Simulation summary

| formula | space group | case | functional | result |
|---|---|---|---|---|
| RbSb2S4 | P-1 | - | r2SCAN+rVV10 | splitting of the top two valence bands 0.46 eV |
| Al5Mn2Sc | I4/mmm, no. 139 | -0.8% biaxial strain parallel to (001) | DFT-PBEsol | density of states within about 0.4 eV of the Fermi energy 0.427 states/eV per atom; largest atomic spin magnetic moment 2.192 Bohr magnetons; E_strain 1.611 meV atom⁻¹; avg. in-plane stress (+ = tension) -2.176 GPa |
| BaLa2Al2TiO9 | P3c1 | interstitial Ag | the study of a defect (r2SCAN, against HSE06's band edges) | defect formation energy E_f (EF at midgap, most favorable chemical potentials) 6.89 eV; interstitial incorporation energy of silver from its elemental phase, with the Fermi level at the centre of the band gap 6.89 eV |
| C14H11CdClN4S | P-1, no. 2 | - | r2SCAN+rVV10 | effective electron mass at 13° to the c direction 4.8 m₀; effective electron mass at 11° to the a direction 11 m₀; effective electron mass at 5° to the b* axis 34 m₀ |
| AlRu5Sc2B2 | P4/mbm, no. 127 | - | DFT-r2SCAN | main component Vzz of the EFG tensor at Sc 2.86 ×10²¹ V/m²; EFG asymmetry (Sc) 0.76; Sc quadrupolar coupling constant CQ (absolute value) 15.2 MHz; highest NQR transition frequency for Sc 3.05 MHz; main component Vzz of the EFG tensor at Al 0.80 ×10²¹ V/m²; EFG asymmetry (Al) 0.00 |
| Mg8Zr | I4/mmm | - | DFT-r2SCAN | number of electrons in occupied 4d states per Zr atom 3.9; occupied Zr 4d band centre relative to EF -1.13 eV |
| Ni15Mn4Zr | P4/mmm, no. 123 | - | DFT-r2SCAN | magnetisation μ0M 1.12 T; spin polarization at the Fermi level -38 % |
| Cr3Fe3BP2 | P-62m | - | DFT-r2SCAN | average volume per atom 10.9 Å^3/atom |